First-principles data

According to r²SCAN, PdRuZr₂Sb₂ [#122] has a unit-cell volume (Z = 4) of 507.4 Å³. According to WC, Al₂RhIr [#123] has a conventional cell volume (Z = 1) of 53.54 Å³. At the GGA-PBEsol level, Mg6Cd2Zn4Te3S9 [Pm] shows a cell volume of 576.4 Å³ and a number of formula units Z of 1. At the GGA-PBEsol level, Ge₂Si₃ [#12] shows a volume of the unit cell of 423.3 Å³, a number of formula units Z of 4 and a volume per atom of 21.17 Å³. According to r²SCAN, Ag4SnP10 [R3m] has a conventional cell volume (hexagonal axes, 45 atoms) of 910.4 Å³ and a volume per atom of 20.23 Å³. According to LCBOP (force field), carbon [#227] has a volume of the conventional unit cell of 45.32 Å³ and a number of atoms in the cell of 8. At the PBE+U level, FeMnIn₂O₆ [#14] shows a unit cell volume (20 atoms) of 228.8 Å³. At the r2SCAN+U level, ScVO3 [Ibca] shows a conventional cell volume (Z = 16) of 890.4 Å³. At the LDA level, anatase-type ZrO2 [I41/amd] shows a volume of the unit cell (Z = 4) of 166.6 Å³ and a volume per atom of 13.89 Å³. According to r²SCAN, Ni2Se3 [Cmc21] has a cell volume (20 atoms) of 341.0 Å³. According to GGA-PBEsol, ScYP₂ [#166] has a unit cell volume (hexagonal axes, 12 atoms) of 239.6 Å³ and a volume per atom of 19.97 Å³. According to SevenNet-0 (machine-learned potential), NbZrPb₂O₆ [#123] has a volume of the conventional unit cell (10 atoms) of 144.4 Å³. At the r²SCAN level, La₃Ge₅ [#43] shows a unit cell volume of 1606 Å³ and a number of atoms in the cell of 64. At the GGA-PBE level, In₂Ag [#191] shows a volume of the conventional unit cell of 71.84 Å³ and a number of formula units Z of 1. According to PET-OMat-S (machine-learned potential), Al₅IrFe₄ [#123] has a unit cell volume of 122.5 Å³ and a number of atoms in the cell of 10. At the SevenNet-0 (machine-learned potential) level, Sr2CaTaO6 [C2/m] shows a unit cell volume of 296.3 Å³ and a number of formula units Z of 2. At the GGA-PBE level, CsCl-type GaCo shows a conventional cell volume of 23.96 Å³ and a number of formula units Z of 1. According to GGA-PBEsol, CaSrO₂ [#123] has a unit cell volume (4 atoms) of 61.54 Å³ and a volume per atom of 15.39 Å³. According to r²SCAN, Al₂SSe₂ [#12] has a cell volume V (Z = 4) of 408.0 Å³. According to PET-OMat-S (machine-learned potential), RbK₂PS₄ [#121] has a unit-cell volume (Z = 2) of 515.6 Å³. According to r2SCAN+rVV10, stannous hydroxychloride [#12] has a unit-cell volume of 273.3 Å³ and a number of atoms in the cell of 16. At the OFR2 level, V4AuAlB2 [P-6m2] shows a unit cell volume (Z = 1) of 100.2 Å³. At the HSE06 level, AgNiTi₂ [#99] shows a unit-cell volume (4 atoms) of 60.57 Å³ and a volume per atom of 15.14 Å³. At the HISS level, HfSb [#198] shows a cell volume of 174.4 Å³ and a number of formula units Z of 4. At the r²SCAN level, AlBN₂ [#115] shows a volume of the unit cell (4 atoms) of 32.36 Å³. According to r²SCAN, Zn₅Y₆Ge [#65] has a unit cell volume (24 atoms) of 541.0 Å³. At the PET-MAD-S 1.6+D3(BJ) (machine-learned potential) level, NbAgCs₂S₄ [#70] shows a unit cell volume (64 atoms) of 2027 Å³. At the GGA-PBE level, fluorite-type chromium(II) hydride (remark: not the ground state) shows a unit cell volume of 69.27 Å³ and a number of formula units Z of 4. According to MACE-MPA-0 (machine-learned potential), NiMn₅Fe₆ [#71] has a unit cell volume (Z = 2) of 264.4 Å³ and a volume per atom of 11.02 Å³. At the r2SCAN+rVV10 level, monoclinic sodium metathioantimonite [#15] shows a unit cell volume (Z = 4) of 377.9 Å³. At the r²SCAN level, TiGe3N5 [P3m1] shows a unit-cell volume (72 atoms) of 803.5 Å³. According to GGA-PBEsol, In₅Cu₃ [#6] has a unit cell volume of 157.9 Å³, a number of formula units Z of 1 and a volume per atom of 19.73 Å³.